compound & symmetry & functional & mean interatomic distance between selenium and its 6 nearest neighbouring atoms [Å] & mean interatomic distance between sulfur and its 6 nearest neighbouring atoms [Å] \\
\hline
monoclinic ZrMgLi₂Se₃S & Pm & DFT-PBEsol & 2.705 & 2.626 \\